First-principles data

compound & space group & method & result \\
\hline
Ni2Mn3WP6O24 & P1, #1 & r2SCAN+U & elastic constant (C24) -2.3 GPa; elastic constant (C25) -9.6 GPa; elastic constant (C26) -22.6 GPa; elastic constant (C34) -14.6 GPa; elastic constant (C35) -17.5 GPa; elastic constant (C36) -6.5 GPa \\
Ga3ZnTi4 & Fmmm, #69 & r²SCAN & elastic constant (C44) 116 GPa; elastic constant (C55) 57.8 GPa; elastic constant (C66) 116 GPa \\